cubic Al2Np [Fd-3m] was studied in r2SCAN, where its distance between nearest aluminum atoms equals 2.78 Å and its shortest Np–Al distance equals 3.26 Å.
Within r2SCAN+rVV10, rhombohedral AlSiS [R-3m] is found to have a distance between nearest silicon atoms of 2.30 Å and a shortest Al–S distance of 2.34 Å.
Within r2SCAN, cubic Pd7Mg [Fm-3m] is found to have a shortest Mg–Pd distance of 2.77 Å and a distance between nearest palladium atoms of 2.77 Å.
tetragonal InRh5Hf4 [P4/mmm] was studied in r2SCAN, where its shortest Hf–Rh distance equals 2.76 Å and its shortest Rh–In distance equals 2.84 Å.